At the r2SCAN + SOC level, free carriers (electrons) in RuAsP (Pmn2₁) (remark: The undoped crystal's own electrons and holes change the coefficient by 10 μV/K or more up to 10¹⁹ per cm³ at 600 K and up to 10²⁰ at 900 K, and the second set's often at heavier doping and lower temperature too. Those values hang on the gap, and on giving electrons and holes the same relaxation time. r2SCAN usually makes a gap too narrow. HSE06 gives these bands a gap of 0.95 eV) shows a Seebeck coefficient S at T = 300 K and doping concentration 1e+18 cm⁻³ of -518 μV/K, a Seebeck coefficient S at T = 300 K and doping concentration 1e+19 cm⁻³ of -324 μV/K, a Seebeck coefficient S at T = 300 K and doping concentration 1e+20 cm⁻³ of -150 μV/K and a Seebeck coefficient S at T = 300 K and doping concentration 1e+21 cm⁻³ of -41 μV/K.
At the BEEF-vdW level, Cu3Au-type Pt₃Ti shows a frequency of the lowest Γ-point optical mode (negative values denote imaginary frequencies) of 95.69 cm⁻¹.